Simulation summary

Task: estimate the r2SCAN+rVV10 result for α-W(110) on top of NaErS2(10-14).
Answer: shortest interatomic distance across the interface 2.55 Å and interfacial dipole 1.83 eV

Task: estimate the r2SCAN+rVV10 result for HgCdTe2(100) [zincblende (110)] on top of BiPO4(10-10).
Answer: shortest interatomic distance across the interface 2.16 Å

Task: estimate the r2SCAN+rVV10 result for ScAl3(100) on top of Cu2CdSnS4(001).
Answer: shortest interatomic distance across the interface 2.60 Å and interfacial dipole -0.684 eV

Q: What does r2SCAN+rVV10 give for Pnma Co2Si(001) on F-43m GaSb(110)?
A: The shortest interatomic distance across the interface is 2.43 Å and the interfacial dipole is 0.360 eV.

Task: estimate the r2SCAN+rVV10 result for ScPt3(100) on top of Cu2CdSiS4(010).
Answer: shortest interatomic distance across the interface 2.34 Å and interfacial dipole 0.47 eV

Task: estimate the r2SCAN+rVV10 result for P4/mmm SrNb4O6(001) on P21/c As2Se3(010).
Answer: shortest interatomic distance across the interface 2.97 Å and interfacial dipole -2.71 eV

Q: What does r2SCAN+rVV10 give for Pb(110) on top of AlN(11-20)?
A: The shortest interatomic distance across the interface is 2.48 Å and the interfacial dipole is -0.0676 eV.

Task: estimate the r2SCAN+rVV10 result for HoTe(100) on top of As2Te3(001).
Answer: shortest interatomic distance across the interface 2.83 Å and interfacial dipole -0.74 eV